DFT results

When diffusion of Si-site S via Si vacancies in diamond-cubic Si (neutral charge state) is calculated with RPA+ on HSE06's orbitals (remark: By r2SCAN's final energies the form with 2 unpaired electrons is 0.03 eV lower, but its own barrier failed a test; By HSE06's final energies the form with 2 unpaired electrons is 0.12 eV lower, but its own barrier failed a test; HSE06's gap at that k-point is only 0.24 eV in one structure, and the RPA is unsure at small gaps; HSE06's own value at that k-point differs by 0.47 eV from that with the cell's usual sampling, so the defect's levels disperse or its state differs; The program warned of excitonic_instability and gap_may_close; this method missed its lab check), the 3D migration barrier is 1.87 eV. When O vacancy (V_O) diffusion in polar orthorhombic HfO2 (2+ charge state) is calculated with r²SCAN (remark: not checked against measurements), the Em (third-shortest jump, 2.65 Å) is 0.72 eV. We ran r2SCAN on a learned potential's paths on O vacancy (V_O) diffusion in tetragonal GeO2 (ion charge: -2, path: the easiest) and found that its migration energy barrier is 1.68 eV.